First-principles data

- rhombohedral Y2BiSb(0001) surface (space group R-3m, rhombohedral), terminated by half a plane of Bi over Y: r²SCAN+rVV10 E_surf 1.5 J m⁻²
- tetragonal FePd6Bi (space group P4/mmm, tetragonal): r²SCAN rigidity modulus 51.0 GPa, tensile modulus 138 GPa, Poisson ratio (ν) 0.36, density 11.9 g/cm^3, bulk modulus (K) 160 GPa, AU 0.34
- Si (space group Ia-3), +3.6% shear strain between [001] and [110]: HSE06 calculated min. direct gap 0.157 eV, E_strained − E_unstrained 5.439 meV atom⁻¹, shear component of the stress tensor 2.695 GPa [experimental value: unstrained Si (BC8, Ia-3): band gap 0.03 eV (direct)]
- rhombohedral Ba2NiPt6Si (space group R-3m, rhombohedral): r²SCAN EFG Vzz (Ba) -9.21 ×10²¹ V/m², Ba-site field-gradient asymmetry parameter 0.00, Ba NQCC (absolute value) 52.6 MHz, highest Ba NQR frequency 26.3 MHz, EFG Vzz (Ni) -1.42 ×10²¹ V/m², Ni-site field-gradient asymmetry parameter 0.00